rock-salt manganese monoxide; r2SCAN+U; B/G 2.37; longitudinal wave speed c$_{L}$ 6.85 km/s; transverse acoustic velocity 3.56 km/s; Debye sound velocity v$_{D}$ 3.98 km/s; Debye temperature (Θ$_{D}$) 534 K; minimum phonon thermal conductivity 1.6 W/(m·K); vs experiment: longitudinal speed of sound 6.669 km/s (rock salt, 296 K, Hill average of single-crystal constants, pulse ultrasonics), transverse speed of sound 3.573 km/s (rock salt, single crystal, 296 K, Hill average from single-crystal constants, ultrasonic pulse), Debye temperature 533 K (298 K, from elastic constants)
tetragonal ZnPt$_{4}$Sc$_{3}$ in P4/mmm, no. 123; DFT (r2SCAN) (remark: metallic, and in good metals electrons carry most of the heat); B/G 3.00; longitudinal wave speed c$_{L}$ 4.35 km/s; transverse acoustic velocity 2.09 km/s; Debye sound velocity v$_{D}$ 2.35 km/s; Debye temperature (Θ$_{D}$) 273 K; minimum phonon thermal conductivity 0.72 W/(m·K)
orthorhombic RhLaS$_{3}$ in Pnma, no. 62; DFT (r2SCAN); B/G 2.15; longitudinal wave speed c$_{L}$ 5.30 km/s; transverse acoustic velocity 2.84 km/s; Debye sound velocity v$_{D}$ 3.17 km/s; Debye temperature (Θ$_{D}$) 351 K; minimum phonon thermal conductivity 0.84 W/(m·K)
tetragonal Zn$_{2}$Cu$_{5}$Sc in P4/mmm, no. 123; DFT (r2SCAN) (remark: metallic, and in good metals electrons carry most of the heat); B/G 2.86; longitudinal wave speed c$_{L}$ 4.82 km/s; transverse acoustic velocity 2.36 km/s; Debye sound velocity v$_{D}$ 2.65 km/s; Debye temperature (Θ$_{D}$) 333 K; minimum phonon thermal conductivity 0.95 W/(m·K)